- amorphous Si73C27 at 2.223 g/cm³: r²SCAN+rVV10 (remark: a learned potential made the glass; this method failed its lab check; its conductivities tend to be low) Allen-Feldman thermal conductivity at 600 K 0.769 W/m-K
- melt-quenched amorphous 71.6HfO2–17.9ZrO2–5.3Al2O3–5.3SiO2 (mol%): r²SCAN+rVV10 (remark: a learned potential made the glass; this method failed its lab check; its conductivities tend to be low) Allen-Feldman thermal conductivity at 600 K 1.04 W/m-K
- melt-quenched amorphous 64.5TiO2–21.5SiO2–7.5La2O3–6.5HfO2 (mol%): r²SCAN+rVV10 (remark: a learned potential made the glass; this method failed its lab check; its conductivities tend to be low) Allen-Feldman thermal conductivity at 600 K 1.11 W/m-K
- amorphous Si65Y27Al8 oxynitride with 20% N: r²SCAN+rVV10 (remark: a learned potential made the glass; this method failed its lab check; its conductivities tend to be low) Allen-Feldman thermal conductivity at 600 K 1.03 W/m-K
- melt-quenched amorphous 35.1Al2O3–27ZrO2–25.7SiO2–12.2MgO (mol%): r²SCAN+rVV10 (remark: a learned potential made the glass; this method failed its lab check; its conductivities tend to be low) Allen-Feldman thermal conductivity at 100 K 0.463 W/m-K, Allen-Feldman thermal conductivity at 150 K 0.697 W/m-K, Allen-Feldman thermal conductivity at 200 K 0.872 W/m-K, Allen-Feldman thermal conductivity at 250 K 1.00 W/m-K, Allen-Feldman thermal conductivity at 400 K 1.21 W/m-K, Allen-Feldman thermal conductivity at 500 K 1.28 W/m-K
- melt-quenched amorphous Si0.7Al0.3O1.212N0.426: r²SCAN+rVV10 (remark: a learned potential made the glass; this method failed its lab check; its conductivities tend to be low) Allen-Feldman thermal conductivity at 100 K 0.462 W/m-K, Allen-Feldman thermal conductivity at 150 K 0.694 W/m-K, Allen-Feldman thermal conductivity at 200 K 0.866 W/m-K, Allen-Feldman thermal conductivity at 250 K 0.992 W/m-K, Allen-Feldman thermal conductivity at 400 K 1.22 W/m-K, Allen-Feldman thermal conductivity at 500 K 1.30 W/m-K
- amorphous As44Si20Se36: r²SCAN+rVV10 (remark: a learned potential made the glass; this method failed its lab check; its conductivities tend to be low) Allen-Feldman thermal conductivity at 100 K 0.126 W/m-K, Allen-Feldman thermal conductivity at 150 K 0.135 W/m-K, Allen-Feldman thermal conductivity at 200 K 0.140 W/m-K, Allen-Feldman thermal conductivity at 250 K 0.142 W/m-K, Allen-Feldman thermal conductivity at 400 K 0.146 W/m-K, Allen-Feldman thermal conductivity at 500 K 0.147 W/m-K
- melt-quenched amorphous As30Ge20Te50: r²SCAN+rVV10 (remark: a learned potential made the glass; this method failed its lab check; its conductivities tend to be low) Allen-Feldman thermal conductivity at 100 K 0.126 W/m-K, Allen-Feldman thermal conductivity at 150 K 0.132 W/m-K, Allen-Feldman thermal conductivity at 200 K 0.134 W/m-K, Allen-Feldman thermal conductivity at 250 K 0.135 W/m-K, Allen-Feldman thermal conductivity at 400 K 0.136 W/m-K, Allen-Feldman thermal conductivity at 500 K 0.136 W/m-K
- melt-quenched amorphous 66.7SiO2–13B2O3–20.3TiO2 (mol%): r²SCAN+rVV10 (remark: a learned potential made the glass; this method failed its lab check; its conductivities tend to be low) Allen-Feldman thermal conductivity at 600 K 0.937 W/m-K
- melt-quenched amorphous As29Ge15S46Te10: r²SCAN+rVV10 (remark: a learned potential made the glass; this method failed its lab check; its conductivities tend to be low) Allen-Feldman thermal conductivity at 600 K 0.170 W/m-K
- melt-quenched amorphous 90.7SiO2–9.3La2O3 (mol%): r²SCAN+rVV10 (remark: a learned potential made the glass; this method failed its lab check; its conductivities tend to be low) Allen-Feldman thermal conductivity at 600 K 0.918 W/m-K
- melt-quenched amorphous Si31As24Se45: r²SCAN+rVV10 (remark: a learned potential made the glass; this method failed its lab check; its conductivities tend to be low) Allen-Feldman thermal conductivity at 100 K 0.141 W/m-K, Allen-Feldman thermal conductivity at 150 K 0.154 W/m-K, Allen-Feldman thermal conductivity at 200 K 0.162 W/m-K, Allen-Feldman thermal conductivity at 250 K 0.167 W/m-K, Allen-Feldman thermal conductivity at 400 K 0.173 W/m-K, Allen-Feldman thermal conductivity at 500 K 0.174 W/m-K